DFT results

Calculations on W2CoNi intermetallic (space group I4/mmm) with LDA yield a unit cell volume (Z = 2) of 100.3 Å³.
Calculations on CdBrCl (space group Pnma) with r2SCAN+rVV10 yield a unit cell volume (12 atoms) of 316.7 Å³ and a volume per atom of 26.39 Å³.
With optB88-vdW, we obtain for ordered Sn0.25Si0.25Ge0.5O2 (space group Immm) a unit cell volume (24 atoms) of 238.8 Å³ and a volume per atom of 9.948 Å³.
Calculations on Mg2SiO4 (space group Fd-3m) with revTPSS yield a unit cell volume of 531.7 Å³ and a number of formula units Z of 8.
Calculations on perovskite zinc metagermanate (space group Pnma) with SevenNet-0 (machine-learned potential) yield a unit cell volume of 194.3 Å³ and a number of formula units Z of 4.
With PBEsol, we obtain for MgGa2Se3Te (space group C2) a unit cell volume (28 atoms) of 746.9 Å³.
Calculations on Ir3BSb (space group P21/m) with r2SCAN+rVV10 yield a unit cell volume of 918.0 Å³, a number of formula units Z of 12 and a volume per atom of 15.30 Å³.
With PBE0, we obtain for BaGd2CuO5 (Gd211) (space group Pnma) a unit cell volume (36 atoms) of 509.0 Å³.
Calculations on Cr3Co (space group Pm-3n) with MACE-MPA-0 (machine-learned potential) yield a unit cell volume (Z = 2) of 92.47 Å³.
With SG4, we obtain for KRbAl2S4 (space group Pm) a unit cell volume of 243.9 Å³ and a number of formula units Z of 1.
With SevenNet-l3i5 (machine-learned potential), we obtain for MnCu2Sb (space group Fm-3m) a unit cell volume of 250.1 Å³, a number of atoms in the cell of 16 and a volume per atom of 15.63 Å³.
Calculations on hexagonal yttrium oxysulphide with r2SCAN+rVV10 yield a unit cell volume of 81.50 Å³ and a number of formula units Z of 1.
With optB86b-vdW, we obtain for SiP4S4 (space group P-4) a unit cell volume of 197.5 Å³ and a number of atoms in the cell of 9.
With r²SCAN, we obtain for Mo2P (space group P21/m) a unit cell volume (Z = 2) of 88.92 Å³ and a volume per atom of 14.82 Å³.
Calculations on trigonal selenium with LDA (remark: doubtful: it relaxed to a cell whose proportions differ from the given one's by over 8%) yield a unit cell volume (3 atoms) of 69.02 Å³.
Calculations on ordered CdTe0.2Se0.8 (space group P3m1) with r2SCAN+rVV10 yield a unit cell volume of 592.2 Å³ and a number of atoms in the cell of 20.
Calculations on Nb4GeSe8 (space group F-43m) with r²SCAN yield a unit cell volume (52 atoms) of 1165 Å³ and a volume per atom of 22.40 Å³.
Calculations on LiSbS (space group P21/m) with LDA yield a unit cell volume of 133.4 Å³ and a number of formula units Z of 2.
Calculations on the lanthanum platinum gallium germanide LaPt2GaGe (space group I4mm) with OFR2 yield a unit cell volume of 192.0 Å³ and a number of formula units Z of 2.
Calculations on Sc8O7N (space group Pmmm) with r²SCAN yield a unit cell volume (Z = 1) of 176.3 Å³ and a volume per atom of 11.02 Å³.
Calculations on CaLaMg intermetallic (space group P4/nmm) with r2SCAN+rVV10 yield a unit cell volume of 203.3 Å³ and a number of formula units Z of 2.
Calculations on the potassium aluminum tantalum sulfide K2AlTaS5 (space group P-1) with r2SCAN+rVV10 yield a unit cell volume of 466.2 Å³ and a number of formula units Z of 2.
With r2SCAN+rVV10, we obtain for AgSn3SbTe5 (space group P3m1) a unit cell volume of 315.6 Å³ and a number of formula units Z of 1.
With MACE-MPA-0+D3(BJ) (machine-learned potential), we obtain for Ga2BP3 (space group Imm2) a unit cell volume (Z = 2) of 202.5 Å³.
With AM05, we obtain for LaGa2Si2 (space group P-3m1) a unit cell volume of 105.7 Å³ and a number of atoms in the cell of 5.
Calculations on In4AuSb5 (space group I-4) with PET-MAD-S 1.6 (machine-learned potential) yield a unit cell volume (20 atoms) of 671.9 Å³ and a volume per atom of 33.60 Å³.
Calculations on the gallium aluminum arsenide GaAl2As3 (space group P3m1) with r2SCAN+rVV10 yield a unit cell volume (6 atoms) of 136.1 Å³ and a volume per atom of 22.69 Å³.
Calculations on Mo2SiP (space group P-6m2) with LDA yield a unit cell volume (Z = 1) of 56.54 Å³.
Calculations on C2HCl5 (space group P21/c) with PET-OMAD-S+D3(BJ) (machine-learned potential) yield a unit cell volume (32 atoms) of 619.1 Å³.
Calculations on the sodium yttrium bismuth selenide Na2YBiSe4 (space group P2/m) with MACE-MPA-0 (machine-learned potential) yield a unit cell volume (Z = 1) of 215.5 Å³.
Calculations on GdPd2Au2 intermetallic (space group C2/m) with r²SCAN yield a unit cell volume of 183.6 Å³ and a number of atoms in the cell of 10.
Calculations on CaTi2Ir3 intermetallic (space group P4/mmm) with PBEsol yield a unit cell volume of 97.00 Å³ and a number of formula units Z of 1.